compound, symmetry, functional, bulk modulus [GPa]
Ga2Ti6C, "P4/mmm, No. 123", DFT-r2SCAN, 136
PtMnHf2, "P4/mmm, No. 123", DFT-r2SCAN, 187
Pd3Sr4P, "Pmm2, No. 25", DFT-r2SCAN, 40
Mn3VZr2, "R-3m, No. 166", DFT-r2SCAN, 87